DFT results

dorallcharite (TlFe$_{3}$S$_{2}$O$_{14}$H$_{6}$) by r2SCAN+U → size of the H NMR quadrupolar coupling C$_{Q}$ 0.269 MHz, highest NQR transition frequency for H 0.206 MHz, main component V$_{zz}$ of the EFG tensor at S -2.16 ×10²¹ V/m², EFG asymmetry parameter η at the S site 0.01, size of the S NMR quadrupolar coupling C$_{Q}$ 3.62 MHz, highest NQR transition frequency for S 1.81 MHz
RhMgKF$_{6}$ (Imma, orthorhombic) by r2SCAN → size of the Mg NMR quadrupolar coupling C$_{Q}$ 8.94 MHz, highest NQR transition frequency for Mg 2.68 MHz, main component V$_{zz}$ of the EFG tensor at Rh 4.72 ×10²¹ V/m², EFG asymmetry parameter η at the Rh site 0.35
FeOCl-type zirconium nitride bromide by r2SCAN+rVV10 → size of the N NMR quadrupolar coupling C$_{Q}$ 0.279 MHz, highest NQR transition frequency for N 0.240 MHz, main component V$_{zz}$ of the EFG tensor at Br -9.27 ×10²¹ V/m², EFG asymmetry parameter η at the Br site 0.29, size of the Br NMR quadrupolar coupling C$_{Q}$ 69.2 MHz, highest NQR transition frequency for Br 35.1 MHz
Cu$_{8}$Ni$_{4}$Ca (I4/mmm, tetragonal) by r2SCAN → size of the Ni NMR quadrupolar coupling C$_{Q}$ 6.04 MHz, highest NQR transition frequency for Ni 3.18 MHz
NiTa$_{4}$B (P4/mcc, tetragonal) by r2SCAN → size of the Ni NMR quadrupolar coupling C$_{Q}$ 5.31 MHz, highest NQR transition frequency for Ni 2.66 MHz, main component V$_{zz}$ of the EFG tensor at B 1.20 ×10²¹ V/m², EFG asymmetry parameter η at the B site 0.00, size of the B NMR quadrupolar coupling C$_{Q}$ 1.18 MHz, highest NQR transition frequency for B 0.591 MHz
Rb2SrZn2Se4 (C2/m) by r2SCAN+rVV10 → size of the Sr NMR quadrupolar coupling C$_{Q}$ 52.7 MHz, highest NQR transition frequency for Sr 8.76 MHz, main component V$_{zz}$ of the EFG tensor at Zn -3.77 ×10²¹ V/m², EFG asymmetry parameter η at the Zn site 0.17, size of the Zn NMR quadrupolar coupling C$_{Q}$ 11.1 MHz, highest NQR transition frequency for Zn 3.32 MHz
VTa$_{4}$Si$_{3}$ (I4/mcm, tetragonal) by r2SCAN → size of the V NMR quadrupolar coupling C$_{Q}$ 7.12 MHz, highest NQR transition frequency for V 1.52 MHz
Al$_{2}$ZnAg$_{9}$ (P4/mmm, tetragonal) by r2SCAN → size of the Al NMR quadrupolar coupling C$_{Q}$ 0.192 MHz, highest NQR transition frequency for Al 0.058 MHz
Ti2CoPt9 (P4/mmm) by r2SCAN → size of the Co NMR quadrupolar coupling C$_{Q}$ 28.7 MHz, highest NQR transition frequency for Co 5.73 MHz
Mo$_{3}$CsBr$_{3}$Cl$_{4}$ (P-31c, trigonal) by r2SCAN+U+rVV10 → size of the Br NMR quadrupolar coupling C$_{Q}$ 157 MHz, highest NQR transition frequency for Br 79.0 MHz
Ga$_{3}$CuIr$_{4}$La$_{2}$ (P-4m2, tetragonal) by r2SCAN → size of the Cu NMR quadrupolar coupling C$_{Q}$ 9.81 MHz, highest NQR transition frequency for Cu 4.90 MHz
Sr2NiPd3Ga4 (P-4m2) by r2SCAN → size of the Ni NMR quadrupolar coupling C$_{Q}$ 4.27 MHz, highest NQR transition frequency for Ni 2.14 MHz
LaNiCuGa (R3m) by r2SCAN → size of the Ni NMR quadrupolar coupling C$_{Q}$ 28.7 MHz, highest NQR transition frequency for Ni 14.4 MHz, main component V$_{zz}$ of the EFG tensor at Cu 7.58 ×10²¹ V/m², EFG asymmetry parameter η at the Cu site 0.00, size of the Cu NMR quadrupolar coupling C$_{Q}$ 40.3 MHz, highest NQR transition frequency for Cu 20.2 MHz
CuGdCaSeS$_{2}$ (Cmcm, orthorhombic) by r2SCAN → size of the Gd NMR quadrupolar coupling C$_{Q}$ 213 MHz, highest NQR transition frequency for Gd 108 MHz, main component V$_{zz}$ of the EFG tensor at Cu 2.09 ×10²¹ V/m², EFG asymmetry parameter η at the Cu site 0.59, size of the Cu NMR quadrupolar coupling C$_{Q}$ 11.1 MHz, highest NQR transition frequency for Cu 5.88 MHz
SrZnOS (strontium zinc oxysulfide) (Pca2$_{1}$, orthorhombic) by r2SCAN → size of the Zn NMR quadrupolar coupling C$_{Q}$ 14.7 MHz, highest NQR transition frequency for Zn 4.28 MHz, main component V$_{zz}$ of the EFG tensor at O -6.41 ×10²¹ V/m², EFG asymmetry parameter η at the O site 0.32, size of the O NMR quadrupolar coupling C$_{Q}$ 3.97 MHz, highest NQR transition frequency for O 1.17 MHz
RbK3Ru2O8 (P-3m1) by r2SCAN → size of the Ru NMR quadrupolar coupling C$_{Q}$ 8.04 MHz, highest NQR transition frequency for Ru 2.41 MHz
TaLaSe$_{3}$ (C2/m, monoclinic) by r2SCAN → size of the Ta NMR quadrupolar coupling C$_{Q}$ 1213 MHz, highest NQR transition frequency for Ta 247 MHz
Ta$_{3}$SBr$_{6}$Cl (P3m1, trigonal) by r2SCAN+rVV10 → size of the S NMR quadrupolar coupling C$_{Q}$ 1.91 MHz, highest NQR transition frequency for S 0.956 MHz, main component V$_{zz}$ of the EFG tensor at Cl -6.36 ×10²¹ V/m², EFG asymmetry parameter η at the Cl site 0.00, size of the Cl NMR quadrupolar coupling C$_{Q}$ 12.6 MHz, highest NQR transition frequency for Cl 6.28 MHz
MgSr$_{2}$Br$_{6}$ (P2$_{1}$/c, monoclinic) by r2SCAN+rVV10 → size of the Mg NMR quadrupolar coupling C$_{Q}$ 2.87 MHz, highest NQR transition frequency for Mg 0.770 MHz
ScAs (P63/mmc) by r2SCAN → size of the As NMR quadrupolar coupling C$_{Q}$ 3.84 MHz, highest NQR transition frequency for As 1.92 MHz
KSrBP2O8 (Cc) by r2SCAN → size of the Sr NMR quadrupolar coupling C$_{Q}$ 55.4 MHz, highest NQR transition frequency for Sr 9.11 MHz, main component V$_{zz}$ of the EFG tensor at B 0.094 ×10²¹ V/m², EFG asymmetry parameter η at the B site 0.88, size of the B NMR quadrupolar coupling C$_{Q}$ 0.093 MHz, highest NQR transition frequency for B 0.052 MHz
MgGaAlTe3Se (P1) by r2SCAN+rVV10 → size of the Ga NMR quadrupolar coupling C$_{Q}$ 3.47 MHz, highest NQR transition frequency for Ga 1.74 MHz, main component V$_{zz}$ of the EFG tensor at Al 0.47 ×10²¹ V/m², EFG asymmetry parameter η at the Al site 0.42, size of the Al NMR quadrupolar coupling C$_{Q}$ 1.68 MHz, highest NQR transition frequency for Al 0.487 MHz
MnRbHP$_{3}$O$_{10}$ (C2/c, monoclinic) by r2SCAN+U → size of the Mn NMR quadrupolar coupling C$_{Q}$ 50.8 MHz, highest NQR transition frequency for Mn 14.6 MHz, main component V$_{zz}$ of the EFG tensor at H 0.59 ×10²¹ V/m², EFG asymmetry parameter η at the H site 0.51, size of the H NMR quadrupolar coupling C$_{Q}$ 0.041 MHz, highest NQR transition frequency for H 0.036 MHz
CuPd$_{4}$La$_{2}$Si$_{3}$ (P-4m2, tetragonal) by r2SCAN → size of the Cu NMR quadrupolar coupling C$_{Q}$ 23.8 MHz, highest NQR transition frequency for Cu 11.9 MHz